formula, symmetry, system, functional, magnetic moment [μB per atom]
TiFe4Al8, "I4/mmm, No. 139", -, r2SCAN meta-GGA, 0.5
HfCrP, "Pnma, No. 62", -, DFT (PBEsol), 0.3
NaMnPO5, "P-1, No. 2", +4.5% shear strain between [001] and [010], HSE06 hybrid DFT, 0.0
RhSb16Si16Te47, "P1, No. 1", -, r2SCAN+rVV10, 0.0